First-principles data

Calculations on Au3Ag4 [I4/mmm] with HSE12s yield a unit cell volume of 250.6 Å³ and a number of formula units Z of 2.
With SevenNet-l3i5 (machine-learned potential), we obtain for HfTiSi2 [Pmn2_1] a unit cell volume of 128.8 Å³ and a number of formula units Z of 2.
With PET-OMAD-S (machine-learned potential), we obtain for AlBPSb [P3m1] a unit cell volume (4 atoms) of 76.76 Å³ and a volume per atom of 19.19 Å³.
Calculations on MoCo4Pt [F-43m] with TM (remark: doubtful) yield a unit cell volume (Z = 4) of 287.2 Å³.
With r2SCAN+rVV10, we obtain for Sn2Zn2Se3Te [Cm] a unit cell volume of 442.9 Å³ and a number of formula units Z of 2.
With r2SCANh, we obtain for KY(TeO3)2 [Pnma] a unit cell volume of 701.2 Å³, a number of atoms in the cell of 40 and a volume per atom of 17.53 Å³.
Calculations on Ca2LaGaS5 [Pnma] with r2SCAN yield a unit cell volume of 829.4 Å³ and a number of atoms in the cell of 36.
With PBEsol, we obtain for Mn2IrZn2PtAl2 [P-4m2] a unit cell volume of 109.5 Å³ and a number of formula units Z of 1.
With r2SCAN+D4, we obtain for YTeBr [P2_1/m] a unit cell volume (12 atoms) of 429.2 Å³.
Calculations on La2SeF2Cl2 [R-3m] with PET-MAD-S 1.6+D3(BJ) (machine-learned potential) yield a unit cell volume (hexagonal axes) of 466.4 Å³ and a number of formula units Z of 3.
With PET-OMat-S (machine-learned potential), we obtain for HfTiTaNbN4 [P2/m] a unit cell volume of 86.67 Å³ and a number of atoms in the cell of 8.
Calculations on VWIrAu [Pmmm] with HSE06 yield a unit cell volume (4 atoms) of 58.69 Å³ and a volume per atom of 14.67 Å³.
With r2SCAN, we obtain for Sc6CoRu5 [Immm] a unit cell volume of 389.0 Å³ and a number of formula units Z of 2.
With GFN1-xTB (tight binding), we obtain for Ga8P7Sb [Cm] a unit cell volume of 742.9 Å³, a number of formula units Z of 2 and a volume per atom of 23.22 Å³.
With r2SCAN+rVV10, we obtain for CuSn2Bi3 [P3m1] a unit cell volume (78 atoms) of 2309 Å³.
Calculations on NbW2Al [Fm-3m] with SevenNet-l3i5 (machine-learned potential) yield a unit cell volume (Z = 4) of 260.9 Å³.